First-principles data

With rev-vdW-DF2, we obtain for monoclinic RePtS2Se2 (Pm) a volume of the conventional unit cell of 116.8 Å³ and a number of formula units Z of 1.

With DFT (r2SCAN), we obtain for monoclinic Sc5O7 (C2/m) a volume of the conventional unit cell (Z = 2) of 262.3 Å³.

With DFT (r2SCAN), we obtain for tetragonal WCoBe2 (P4mm) a volume of the conventional unit cell (4 atoms) of 41.60 Å³.

With DFT-PBEsol, we obtain for rhombohedral PbLa2SnO6 (R3) a volume of the conventional unit cell (hexagonal axes, 30 atoms) of 480.8 Å³ and a volume per atom of 16.03 Å³.

Calculations on rhombohedral BaSrTe2 (R-3m) with PET-MAD-S 1.6 (machine-learned potential) yield a volume of the conventional unit cell (hexagonal axes, 12 atoms) of 485.5 Å³ and a volume per atom of 40.46 Å³.

Calculations on monoclinic Bi4AsO4I (C2/m) with DFT-PBEsol yield a volume of the conventional unit cell (Z = 2) of 390.7 Å³ and a volume per atom of 19.54 Å³.

With DFT (r2SCAN), we obtain for MgAgIn (P-6m2) a volume of the conventional unit cell of 62.43 Å³ and a number of formula units Z of 1.

With r²SCAN+rVV10, we obtain for triclinic C18H16N2 (P-1) a volume of the conventional unit cell of 627.8 Å³, a number of formula units Z of 2 and a volume per atom of 8.720 Å³.

Calculations on InGa2AlP4 (Pm) with GFN1-xTB (tight binding) yield a volume of the conventional unit cell of 183.2 Å³ and a number of formula units Z of 1.

With WC, we obtain for zinc-blende HgSe (F-43m) a volume of the conventional unit cell of 234.9 Å³, a number of formula units Z of 4 and a volume per atom of 29.36 Å³.

Calculations on monoclinic ZnHg4Se2Te3 (C2/m) with DFT (r2SCAN) yield a volume of the conventional unit cell (20 atoms) of 515.9 Å³ and a volume per atom of 25.79 Å³.

Calculations on tetragonal Pb2HfSnO6 (P4/mmm) with DFT-PBEsol yield a volume of the conventional unit cell (Z = 1) of 137.4 Å³.

With DFT-PBEsol, we obtain for Cu6AuAl (P-6m2) a volume of the conventional unit cell (Z = 1) of 99.66 Å³.

With rVV10, we obtain for monoclinic C6H4ClNO (P2_1) a volume of the conventional unit cell of 297.3 Å³ and a number of atoms in the cell of 26.

With r²SCAN+rVV10, we obtain for Ca2CuZn2P3 (P63/mmc) a volume of the conventional unit cell of 296.3 Å³ and a number of formula units Z of 2.

Calculations on cubic Lu4Sb3P (Pm-3m) with PBE+D4 yield a volume of the conventional unit cell of 207.1 Å³ and a number of atoms in the cell of 8.